Calculated properties

Within r2SCAN, Ca$_{2}$FeIr$_{2}$ [Immm, orthorhombic] is found to have a ρλ figure of merit along the worst transport axis of 48.0 ×10⁻¹⁶ Ω m².

Within r2SCAN, Ca2Y2In3 [R-3m] is found to have a ρλ figure of merit along the worst transport axis of 31.4 ×10⁻¹⁶ Ω m².

Within r2SCAN, CaNiIn5 [P4/mmm] is found to have a ρλ figure of merit along the worst transport axis of 18.1 ×10⁻¹⁶ Ω m².

CaZr4S8 [R-3m] was studied in r2SCAN, where its ρλ figure of merit along the worst transport axis equals 119 ×10⁻¹⁶ Ω m².

Within r2SCAN, ZrNb$_{3}$ [Cmcm, orthorhombic] is found to have a ρλ figure of merit along the worst transport axis of 8.33 ×10⁻¹⁶ Ω m².

Pt2AuGa2 [P4/mbm] was studied in r2SCAN, where its ρλ figure of merit along the worst transport axis equals 20.4 ×10⁻¹⁶ Ω m².

Within r2SCAN, WCo$_{3}$ [I4/mmm, tetragonal] is found to have a ρλ figure of merit along the worst transport axis of 34.7 ×10⁻¹⁶ Ω m².

YMg$_{14}$Al [Amm2, orthorhombic] was studied in r2SCAN, where its ρλ figure of merit along the worst transport axis equals 28.3 ×10⁻¹⁶ Ω m².